r2SCAN+rVV10 gives Sn2Sb2O5 (C2221) a net moment of 0.00 μB/formula unit.
r²SCAN gives LaScMg2 (Fm-3m) a net magnetic moment of 0.00 μB/formula unit.
r²SCAN gives La11Al12O35 (Amm2) a total magnetic moment of 0.00 μB per formula unit.
PBE+U gives Eu4ZrZn15 (R-3m) (remark: another spin order may be lower) a magnetic moment per formula unit of 29.6 μB.
r²SCAN gives MnAl3 (I4/mmm) a magnetic moment of 0.00 μB/formula unit.
HSEsol gives vacancy-ordered double perovskite Cs2TeBr6 (Fm-3m) a total spin moment of 0.00 μB/formula unit.
r²SCAN predicts that SmPd5Ag4 (P-4m2) (remark: 4f moments left out) has a net moment per formula unit of 0.00 μB.
r2SCAN+rVV10 gives MgGaP12ON21 (P21/m) a magnetic moment per formula unit of 0.00 μB.
PBEsol gives C1b MnRhSb a net magnetisation of 3.20 μB per formula unit.
LDA predicts that infinite-layer nickelate GdNiO2 (remark: another spin order may be lower) has a total magnetization per formula unit of 6.96 μB.
r²SCAN gives YRu3GaBi (P-6m2) (remark: doubtful; another spin order may be lower) a net magnetic moment of 1.61 μB per formula unit.
HSEsol predicts that Mg2CoBr6 (P-31m) (remark: other calculations of this phase find no net moment) has a total spin moment of 3.00 μB per formula unit.
r2SCAN+rVV10 predicts that Sr2Zn3Ge (Pmm2) has a net magnetic moment of 0.00 μB/formula unit.
HSE06 predicts that Mg2Nb2O7 (C2/m) has a net moment per formula unit of 0.00 μB.
r2SCAN+rVV10 gives Cu2NiN2F4 (P2/m) (remark: the magnetic order is undecided) a magnetic moment of 2.00 μB per formula unit.
r2SCAN+rVV10 gives Zn3TeSe2O4 (P1) a magnetic moment of 0.00 μB per formula unit.